Computed values

1. orthorhombic SrZn₅ (Pnma): r²SCAN elastic stiffness constant C11 107 GPa, elastic stiffness constant C12 47.6 GPa, elastic stiffness constant C13 39.5 GPa, elastic stiffness constant C22 108 GPa, elastic stiffness constant C23 38.4 GPa, elastic stiffness constant C33 101 GPa
2. C7H3NO4Pb (P21/c), (100) surface, ending in half a plane of H over H, from the bulk band edges: r2SCAN+rVV10 surface EA 2.4 eV